DFT results

Si0.87B0.13O1.07N0.58 glass | r²SCAN (remark: a learned potential made the glass) | zero-frequency dielectric constant: 4.93
glassy B$_{0.64}$Al$_{0.22}$Si$_{0.14}$O$_{1.57}$ | r²SCAN (remark: a learned potential made the glass) | zero-frequency dielectric constant: 4.229
glassy Ge$_{0.47}$Se$_{0.3}$Te$_{0.23}$ | r²SCAN (remark: a learned potential made the glass) | zero-frequency dielectric constant: 23.3
glassy Ta$_{0.56}$Pb$_{0.44}$O$_{1.84}$ | r²SCAN (remark: a learned potential made the glass) | zero-frequency dielectric constant: 23.063
glassy Se$_{0.59}$Ge$_{0.25}$Sb$_{0.16}$ | r²SCAN (remark: a learned potential made the glass) | zero-frequency dielectric constant: 15.315
glassy Al$_{0.63}$Hf$_{0.22}$Ti$_{0.1}$La$_{0.05}$O$_{1.66}$ | r²SCAN (remark: a learned potential made the glass) | zero-frequency dielectric constant: 13.349
glassy zinc tin oxide (Sn/(Zn+Sn) = 0.3) | r²SCAN (remark: a learned potential made the glass) | zero-frequency dielectric constant: 14.1
glassy In$_{0.67}$Al$_{0.33}$O$_x$ | r²SCAN (remark: a learned potential made the glass) | zero-frequency dielectric constant: 13.8
glassy Se$_{0.53}$Ge$_{0.31}$Sb$_{0.16}$ | r²SCAN (remark: a learned potential made the glass) | zero-frequency dielectric constant: 23.098
glassy Zr$_{0.55}$Al$_{0.45}$O$_{1.78}$ | r²SCAN (remark: a learned potential made the glass) | zero-frequency dielectric constant: 16.428
glassy Zn$_{0.5}$Ge$_{0.26}$Sn$_{0.24}$O$_{1.5}$ | r²SCAN (remark: a learned potential made the glass) | zero-frequency dielectric constant: 11.731
glassy Hf$_{0.56}$Zr$_{0.2}$La$_{0.19}$Y$_{0.05}$O$_{1.88}$ | r²SCAN (remark: a learned potential made the glass) | zero-frequency dielectric constant: 21.666
glassy Hf$_{0.6}$Y$_{0.27}$Al$_{0.13}$O$_{1.8}$ | r²SCAN (remark: a learned potential made the glass) | zero-frequency dielectric constant: 17.248
glassy Sb$_{0.38}$Te$_{0.23}$Ge$_{0.2}$Se$_{0.19}$ | r²SCAN (remark: a learned potential made the glass) | zero-frequency dielectric constant: 32.153
glassy Si$_{0.78}$B$_{0.22}$O$_x$ | r²SCAN (remark: a learned potential made the glass) | zero-frequency dielectric constant: 3.58
glassy Te$_{0.52}$Sb$_{0.33}$Se$_{0.15}$ | r²SCAN (remark: a learned potential made the glass) | zero-frequency dielectric constant: 41.885
glassy SiNH (atomic ratio Si:N:H = 41:21:38, density 2.170 g/cm³) | r²SCAN (remark: a learned potential made the glass) | zero-frequency dielectric constant: 8.678
glassy aluminum silicon boron oxynitride (Al$_{0.49}$Si$_{0.33}$B$_{0.18}$O$_{0.85}$N$_{0.543}$) | r²SCAN (remark: a learned potential made the glass) | zero-frequency dielectric constant: 7.395
glassy Al$_{0.51}$Ti$_{0.4}$Mg$_{0.09}$O$_{1.66}$ | r²SCAN (remark: a learned potential made the glass) | zero-frequency dielectric constant: 15.456
glassy Ta$_{0.85}$La$_{0.15}$O$_x$ | r²SCAN (remark: a learned potential made the glass) | zero-frequency dielectric constant: 19.086
glassy Se$_{0.43}$Te$_{0.27}$Ge$_{0.17}$As$_{0.13}$ | r²SCAN (remark: a learned potential made the glass) | zero-frequency dielectric constant: 13.177
glassy Nb$_{0.39}$Si$_{0.37}$Ge$_{0.24}$O$_{2.2}$ | r²SCAN (remark: a learned potential made the glass) | zero-frequency dielectric constant: 8.183
glassy Ti$_{0.57}$Ta$_{0.23}$Pb$_{0.12}$Si$_{0.08}$O$_{1.99}$ | r²SCAN (remark: a learned potential made the glass) | zero-frequency dielectric constant: 24.081
glassy In$_{0.83}$Sn$_{0.1}$Si$_{0.07}$O$_x$ | r²SCAN (remark: a learned potential made the glass) | zero-frequency dielectric constant: 15.076